Computed values

VNiSi (P21/m) by r2SCAN => energy above hull 12 meV/atom, cohesive energy 5.27 eV/atom, states at Fermi level 0.53 per eV per atom, unenhanced Sommerfeld coefficient 3.75 mJ/(mol K²), density 6.27 g/cm³
Pt6ZnBi (P4/mmm) by r2SCAN => energy above hull 45 meV/atom, cohesive energy 4.95 eV/atom, states at Fermi level 0.51 per eV per atom, unenhanced Sommerfeld coefficient 9.60 mJ/(mol K²), density 18.58 g/cm³, formation energy with spin-orbit coupling -0.158 eV/atom
monoclinic V3Rh4Ge (P2_1, #4) by r2SCAN => energy above hull 32 meV/atom, cohesive energy 5.43 eV/atom, states at Fermi level 0.32 per eV per atom, unenhanced Sommerfeld coefficient 6.08 mJ/(mol K²), density 9.67 g/cm³
orthorhombic Zr3Rh4Cu (Pmmm, #47) by r2SCAN => energy above hull 18 meV/atom, cohesive energy 6.10 eV/atom, states at Fermi level 0.34 per eV per atom, unenhanced Sommerfeld coefficient 6.40 mJ/(mol K²), density 9.54 g/cm³
monoclinic Sr2Pd2Cu (C2/c, #15) by r2SCAN => energy above hull 9 meV/atom, cohesive energy 3.61 eV/atom, states at Fermi level 0.31 per eV per atom, unenhanced Sommerfeld coefficient 3.70 mJ/(mol K²), density 6.48 g/cm³
CaTiPd6 (P4/mmm) by r2SCAN => energy above hull 16 meV/atom, cohesive energy 4.52 eV/atom, states at Fermi level 0.61 per eV per atom, unenhanced Sommerfeld coefficient 11.44 mJ/(mol K²), density 9.47 g/cm³
monoclinic La5Al4 (C2/m, #12) by r2SCAN => energy above hull 39 meV/atom, cohesive energy 4.16 eV/atom, states at Fermi level 0.65 per eV per atom, unenhanced Sommerfeld coefficient 13.68 mJ/(mol K²), density 5.23 g/cm³
cubic Ni2CoAl (F-43m, #216) by r2SCAN => energy above hull 111 meV/atom, cohesive energy 4.68 eV/atom, states at Fermi level 0.88 per eV per atom, unenhanced Sommerfeld coefficient 8.28 mJ/(mol K²), density 7.49 g/cm³
orthorhombic TaV5Ru6 (Cmmm, #65) by r2SCAN => energy above hull 49 meV/atom, cohesive energy 6.07 eV/atom, states at Fermi level 1.02 per eV per atom, unenhanced Sommerfeld coefficient 28.9 mJ/(mol K²), density 10.38 g/cm³, formation energy with spin-orbit coupling -0.312 eV/atom
orthorhombic YV2Fe5Co5 (Imm2, #44) by r2SCAN => energy above hull 150 meV/atom, cohesive energy 4.68 eV/atom, states at Fermi level 0.84 per eV per atom, unenhanced Sommerfeld coefficient 25.9 mJ/(mol K²), density 7.55 g/cm³
rhombohedral Na4PaHf3S8 (R-3m, #166) by r2SCAN => energy above hull 53 meV/atom, cohesive energy 5.01 eV/atom, states at Fermi level 0.30 per eV per atom, unenhanced Sommerfeld coefficient 11.2 mJ/(mol K²), density 5.74 g/cm³, formation energy with spin-orbit coupling -1.673 eV/atom
rhombohedral Sc4MgZn3 (R-3m, #166) by r2SCAN => energy above hull 12 meV/atom, cohesive energy 3.09 eV/atom, states at Fermi level 0.74 per eV per atom, unenhanced Sommerfeld coefficient 14.08 mJ/(mol K²), density 4.27 g/cm³
Ge13Sb13Te32 (P1) by r²SCAN+rVV10 => energy above hull 66 meV/atom, cohesive energy 2.96 eV/atom, states at Fermi level 0.16 per eV per atom, unenhanced Sommerfeld coefficient 21.5 mJ/(mol K²), density 6.09 g/cm³, formation energy with spin-orbit coupling -0.032 eV/atom
Fe4B3 (C2/c) by r2SCAN => energy above hull 36 meV/atom, cohesive energy 5.54 eV/atom, states at Fermi level 0.47 per eV per atom, unenhanced Sommerfeld coefficient 7.77 mJ/(mol K²), density 7.02 g/cm³
tetragonal V2MnB2 (P4/mbm, #127) by r2SCAN => energy above hull 47 meV/atom, cohesive energy 5.68 eV/atom, states at Fermi level 0.57 per eV per atom, unenhanced Sommerfeld coefficient 6.70 mJ/(mol K²), density 6.43 g/cm³
rhombohedral Hf3V8Al (R3m, #160) by r2SCAN => energy above hull 88 meV/atom, cohesive energy 5.01 eV/atom, states at Fermi level 1.06 per eV per atom, unenhanced Sommerfeld coefficient 30.0 mJ/(mol K²), density 8.27 g/cm³, formation energy with spin-orbit coupling -0.008 eV/atom